CaF6NaSc [P3, trigonal]
functional: HSE06
volume of the unit cell: 102.1 Å³
number of atoms in the cell: 9

Bi2KRbS4 [C2, monoclinic]
functional: AM05
unit cell volume: 507.0 Å³
number of formula units Z: 2

Cu6LaSc2 [P6/mmm, hexagonal]
functional: r2SCAN
volume of the conventional unit cell: 153.5 Å³
number of formula units Z: 1
volume per atom: 17.06 Å³

Ir2La [Fd-3m, cubic]
functional: r2SCAN+rVV10
unit cell volume (24 atoms): 451.7 Å³
volume per atom: 18.82 Å³

Hf2NZn [P63/mmc, hexagonal]
functional: r2SCAN
unit-cell volume: 124.2 Å³
number of formula units Z: 2

indium suboxide (In2O) [P-3m1, trigonal]
functional: r2SCAN
unit cell volume (3 atoms): 61.71 Å³

AsHgK4P [Cm, monoclinic]
functional: PET-OMat-S (machine-learned potential)
volume of the unit cell: 530.8 Å³
number of atoms in the cell: 14
volume per atom: 37.91 Å³

Cd2Hg2SSe3 [P3m1, trigonal]
functional: PET-OMAD-S (machine-learned potential)
unit cell volume: 220.7 Å³
number of atoms in the cell: 8

In4NSb3 [Amm2, orthorhombic]
functional: LDA
unit cell volume: 450.5 Å³
number of formula units Z: 2

Be2Br8CsY [R-3, rhombohedral]
functional: r2SCAN+rVV10
cell volume (hexagonal axes): 1068 Å³
number of formula units Z: 3
volume per atom: 29.68 Å³

CaIrMnP2 [I-4m2, tetragonal]
functional: r2SCAN
volume of the conventional unit cell: 159.5 Å³
number of atoms in the cell: 10

TiNbMoPt [F-43m]
functional: AM05
conventional cell volume: 251.5 Å³
number of atoms in the cell: 16

Ge2SSe [Pmn21, orthorhombic]
functional: LDA
remark: doubtful: it relaxed to a cell whose proportions differ from the given one's by over 8%
volume of the conventional unit cell: 160.6 Å³
number of atoms in the cell: 8

LiSi2BO6 [P21]
functional: r2SCAN
cell volume: 877.6 Å³
number of atoms in the cell: 80

MgCdTe2 [R3m]
functional: PBE+D3(BJ)
unit-cell volume (hexagonal axes, 12 atoms): 409.8 Å³
volume per atom: 34.15 Å³

CNZr2 [P4/mmm, tetragonal]
functional: PBEsol
conventional cell volume (Z = 1): 49.11 Å³

GeScSbTe4 [I-4m2]
functional: PBE
unit-cell volume: 436.5 Å³
number of formula units Z: 2

C2N2NiZn [P-4m2, tetragonal]
functional: r2SCAN
unit cell volume: 72.54 Å³
number of atoms in the cell: 6
volume per atom: 12.09 Å³

Cd5Hg2SeTe6 [Imm2, orthorhombic]
functional: optB88-vdW
unit cell volume: 1003 Å³
number of atoms in the cell: 28
volume per atom: 35.83 Å³

CoMnNiPt [Pmmm, orthorhombic]
functional: optB86b-vdW
volume of the unit cell: 48.47 Å³
number of formula units Z: 1
volume per atom: 12.12 Å³

AlGeNd [I41md, tetragonal]
functional: LAK
volume of the unit cell: 274.7 Å³
number of atoms in the cell: 12
volume per atom: 22.89 Å³

MnFeCo6 [P4/mmm]
functional: MACE-MPA-0 (machine-learned potential)
unit-cell volume (8 atoms): 90.06 Å³

AgInNiPd [Pmmm, orthorhombic]
functional: PBEsol
cell volume (Z = 1): 60.74 Å³

CGa4 [P-43m, cubic]
functional: PBE
unit cell volume: 84.24 Å³
number of atoms in the cell: 5